DFT results

* Sr2Zn3(PO4)2(TeO3)2 (P21/c), mobile holes (h⁺): HSE06 + SOC (remark: The holes are so heavy that they may hop rather than move in bands, which the calculation assumes) (S²σ/τ)_max at T = 300 K 6.7 ×10¹⁰ W/(m K² s), (S²σ/τ)_max at T = 600 K 5.4 ×10¹⁰ W/(m K² s), (S²σ/τ)_max at T = 900 K 4.7 ×10¹⁰ W/(m K² s)
* Li5SbO5 (C2/m), holes: HSE06 + SOC (S²σ/τ)_max at T = 300 K 31 ×10¹⁰ W/(m K² s), (S²σ/τ)_max at T = 600 K 58 ×10¹⁰ W/(m K² s), (S²σ/τ)_max at T = 900 K 69 ×10¹⁰ W/(m K² s)
* Ba3Lu4O9 (R3), electrons: HSE06 + SOC maximum S²σ/τ at 300 K for abs(S) ≥ 100 μV/K 2.8 ×10¹⁰ W/(m K² s), maximum S²σ/τ at 600 K for abs(S) ≥ 100 μV/K 8.7 ×10¹⁰ W/(m K² s)
* SrSnSeS (Pmm2), mobile holes (h⁺): r²SCAN + SOC (remark: The undoped crystal's own electrons and holes change the coefficient by 10 μV/K or more up to 10¹⁸ per cm³ at 600 K and up to 10¹⁹ at 900 K, and the second set's often at heavier doping and lower temperature too. Those values hang on the gap, and on giving electrons and holes the same relaxation time. r2SCAN usually makes a gap too narrow. HSE06 gives these bands a gap of 0.47 eV) (S²σ/τ)_max at T = 300 K 9.7 ×10¹⁰ W/(m K² s), (S²σ/τ)_max at T = 600 K 30 ×10¹⁰ W/(m K² s), (S²σ/τ)_max at T = 900 K 57 ×10¹⁰ W/(m K² s)
* BiTeSe3 (P21/m), n-type conduction: HSE06 + SOC (S²σ/τ)_max at T = 300 K 0.14 ×10¹⁰ W/(m K² s), (S²σ/τ)_max at T = 600 K 0.17 ×10¹⁰ W/(m K² s), (S²σ/τ)_max at T = 900 K 0.12 ×10¹⁰ W/(m K² s)
* AgMg2AlS4 (I-42m), n-type conduction: HSE06 + SOC maximum S²σ/τ at 900 K for abs(S) ≥ 100 μV/K 11 ×10¹⁰ W/(m K² s)
* InSeF (C2/m), n-type conduction: HSE06 + SOC (S²σ/τ)_max at T = 300 K 2.1 ×10¹⁰ W/(m K² s), (S²σ/τ)_max at T = 600 K 5.7 ×10¹⁰ W/(m K² s), (S²σ/τ)_max at T = 900 K 10 ×10¹⁰ W/(m K² s)
* Sr2CaMoO6 (Fm-3m), mobile holes (h⁺): r²SCAN + SOC (S²σ/τ)_max at T = 300 K 32 ×10¹⁰ W/(m K² s), (S²σ/τ)_max at T = 600 K 58 ×10¹⁰ W/(m K² s), (S²σ/τ)_max at T = 900 K 69 ×10¹⁰ W/(m K² s)